First-principles data

crystal; space group; functional; remark; result
Na₃MnThCl₉ (sodium manganese thorium chloride); C2/m; r2SCAN+U+rVV10; -; "unit-cell volume 1445 Å³; number of atoms in the cell 56"
Ni₂SnSb (nickel tin antimonide); P-6m2; AM05; -; "unit-cell volume 66.46 Å³; number of atoms in the cell 4"
RuFeSe₄ (ruthenium iron selenide); P2/m; PBEsol+U; -; unit-cell volume (6 atoms) 103.5 Å³
MnPdNi₂ intermetallic; C2/m; r2SCAN meta-GGA; -; "unit-cell volume 99.77 Å³; number of formula units Z 2"
CClN; I4mm; r2SCAN+D3(BJ); -; "unit-cell volume (6 atoms) 140.3 Å³; volume per atom 23.38 Å³"
Eu3Cu2Be2P4; P-3m1; r2SCAN meta-GGA; -; "unit-cell volume 201.4 Å³; number of formula units Z 1"
TaSSe; P-6m2; PBE+D3(BJ); -; "unit-cell volume 117.6 Å³; number of formula units Z 2; volume per atom 19.59 Å³"
Na2SrZnSb2; P21/m; r2SCAN meta-GGA; -; unit-cell volume (12 atoms) 337.4 Å³
HfSnSe₄ (hafnium tin selenide); P-1; rVV10; doubtful: it relaxed to a cell whose proportions differ from the given one's by over 8%; "unit-cell volume (Z = 1) 162.2 Å³; volume per atom 27.04 Å³"
PbSi₃ (lead silicide); P2/m; r2SCAN meta-GGA; -; unit-cell volume (8 atoms) 193.2 Å³
TiWC₂ (titanium tungsten carbide); R-3m; AM05; -; "unit-cell volume (hexagonal axes) 119.7 Å³; number of atoms in the cell 12"
anti-rutile Ti₂N; -; PET-OMat-S (machine-learned potential); -; unit-cell volume (6 atoms) 74.65 Å³